Calculated properties

| Formula | Symmetry | Functional | Result |
|---|---|---|---|
| FeNiGa | P6₃/mmc | PBE | cell volume (Z = 2) 73.92 Å³ |
| α-BiF₃ | - | PET-OMAD-S (machine-learned potential) | cell volume V 184.6 Å³; number of formula units Z 4 |